Simulation summary

Calculations on Cd substituting for In in Y3Rh2AuIn3 in P-62m (5.56% Cd) with r²SCAN yield a per-atom volume change ΔV/V0 of 0.040 %.